DFT results

| Crystal | Method | Theoretical E_g(LaAl₀.₇₅Lu₀.₂₅O₃) [eV] | Theoretical E_g(KNbO₃) [eV] |
|---|---|---|---|
| LaAlₓLu₁₋ₓO₃ (x = 0.75)/potassium niobate heterojunction, coherently strained to (001)-oriented SrTiO₃ | a dielectric-dependent hybrid + spin-orbit coupling | 6.045 | 2.983 |